Computed values

crystal	space group	system	method	adhesion energy per unit area on GaN(101̄0) from r2SCAN DFT [J/m^2]	wetting ratio on GaN(101̄0) (r2SCAN)
Ni₂BeZn	P4/mmm	partner: GaN(10-10)	r²SCAN	1.79	0.41